DFT results

Calculations on RbYSe2 [R-3m] with WC yield an enthalpy of formation of -1.77 eV/atom.

With r2SCAN+rVV10, we obtain for the Te2SO7(010) (Pmn2_1)/TiO2(100) (P4_2/mnm) interface a work of separation of 0.32 J/m², a minimum distance across the interface d_min of 2.22 Å and an interface dipole barrier of -1.08 eV.

Calculations on KBPO4F [Cc, No. 9] with r²SCAN yield a hole effective mass along the b axis of 20 m₀ and a hole effective mass m_h* at 9° from [100] of 39 m₀.

With PBEsol with spin–orbit coupling, we obtain for monoclinic NbTe2 a ħω_max of 34 meV.